Simulation summary

* L12 Fe$_{3}$Pt, (110)-plane biaxial strain: -1.2%: DFT-HSE06 (remark: doubtful: the cells may be in different spin or electronic states, so their differences needn't come from the stated change) strain energy E$_{s}$ -49.82 meV per atom, direction-averaged in-plane stress σ$_{ip}$ (positive for tension) 1.328 GPa
* Cr$_{2}$VS$_{4}$ (C2/m), for T = 600 K: DFT-r2SCAN phonon frequency below which 50% of the heat is carried for a grain size of 100 nm 96 1/cm, phonon frequency below which 90% of the heat is carried for a grain size of 100 nm 180 1/cm